Task: estimate the r²SCAN result for Mg2Ir2Al (Immm).
Answer: conventional cell volume 168.0 Å³ and number of atoms in the cell 10

Task: estimate the GGA-PBE result for InAl2N3 (P3m1).
Answer: conventional cell volume 74.14 Å³ and number of formula units Z 1

Q: What does r²SCAN give for GePd3SbSn (Pnma)?
A: The conventional cell volume (Z = 4) is 452.4 Å³.

Q: What does r²SCAN give for CuLaPd2 (Pnma)?
A: The conventional cell volume (Z = 4) is 299.2 Å³.

Task: estimate the HSE06+D3 result for Ba3F48P8Sn (Amm2).
Answer: conventional cell volume (Z = 2) 1805 Å³

Task: estimate the MACE-MPA-0 (machine-learned potential) result for RhTaO4 (P2/c).
Answer: conventional cell volume (Z = 2) 137.4 Å³

Task: estimate the rev-vdW-DF2 result for germanium carbide (Pmma).
Answer: conventional cell volume (8 atoms) 101.6 Å³ and volume per atom 12.70 Å³

Q: What does r²SCAN give for Rb2LiAgF6 (Fm-3m)?
A: The conventional cell volume is 579.6 Å³ and the number of formula units Z is 4.

Q: What does GGA-PBEsol give for SrLaVO4 (Cmcm)?
A: The conventional cell volume (28 atoms) is 365.8 Å³ and the volume per atom is 13.06 Å³.

Q: What does r²SCAN+U give for MoO2V (Pc)?
A: The conventional cell volume (8 atoms) is 100.8 Å³.

Q: What does PET-MAD-S 1.6+D3(BJ) (machine-learned potential) give for Al2Li4S5Se3Tl2 (P1)?
A: The conventional cell volume is 359.6 Å³ and the number of atoms in the cell is 16.

Task: estimate the r²SCAN result for C5Hf3Ta2 (R-3m).
Answer: conventional cell volume (hexagonal axes, 30 atoms) 356.1 Å³

Q: What does r²SCAN give for AuS2Tl (P2_1/c)?
A: The conventional cell volume (Z = 4) is 411.7 Å³ and the volume per atom is 25.73 Å³.

Q: What does PET-MAD-S 1.6 (machine-learned potential) give for ordered Cs0.5Rb0.5F2 (P4/mmm)?
A: The conventional cell volume is 123.3 Å³, the number of atoms in the cell is 6 and the volume per atom is 20.55 Å³.

Task: estimate the GGA-PBE result for nickel oxide (P4_2/mmc).
Answer: conventional cell volume 40.12 Å³, number of formula units Z 2 and volume per atom 10.03 Å³

Q: What does r²SCAN+rVV10 give for C36H20F8N4O8 (P-1)?
A: The conventional cell volume (Z = 1) is 741.8 Å³.